With PET-OMat-S (machine-learned potential), we obtain for CoCu$_4$Ag$_4$ [I4/mmm, No. 139] (remark: not the ground state) a unit cell volume (Z = 2) of 260.9 Å³ and a volume per atom of 14.49 Å³.